orthorhombic GaInPAs in Pmm2, orthorhombic; DFT (r2SCAN); unit-cell volume 290.1 Å³; number of formula units Z 3; volume per atom 24.17 Å³
Y4N2STe2 in C2/m; hybrid DFT (HSE06); unit-cell volume 433.7 Å³; number of atoms in the cell 18
NO2Cl in Cmc21; r²SCAN+D4; unit-cell volume (Z = 4) 285.0 Å³
KLiTa2O6 in R3; DFT (PBEsol); unit-cell volume (hexagonal axes) 369.5 Å³; number of formula units Z 3